DFT results

r²SCAN run on Tb₃TlC [Pm3̄m] finished: unit cell volume (Z = 1) = 119.7 Å³
r²SCAN run on Ag₄P₂O₇ [C2] finished: unit cell volume (26 atoms) = 361.9 Å³
GGA-PBEsol run on Ta₂OsB₂ [Pmmn] finished: unit cell volume = 117.4 Å³, number of formula units Z = 2
AM05 run on Li₂ZrMoO₆ [R3] finished: unit cell volume (hexagonal axes) = 340.7 Å³, number of atoms in the cell = 30
LDA run on thallium lead triiodide [I4/mcm] finished: unit cell volume (Z = 4) = 837.0 Å³
r²SCAN run on Hf₃ZrNi₂Ge₂Si₂ [Cm] finished: unit cell volume (20 atoms) = 318.9 Å³
vdW-DF2 run on TaNbC [P1̄] finished: unit cell volume = 88.67 Å³, number of atoms in the cell = 6
r²SCAN run on Ta₄InC₂S [P6̄m2] finished: unit cell volume = 116.6 Å³, number of formula units Z = 1